Computed values

At the r2SCAN meta-GGA level, Mg2ZrTi in P4mm shows a shortest Zr–Ti distance of 2.98 Å and a distance between nearest magnesium atoms of 2.99 Å.
According to r²SCAN with spin–orbit coupling, MoNi5Pt6 in Immm has a m_orb(Mo) for M ∥ a of -0.003 μ_B.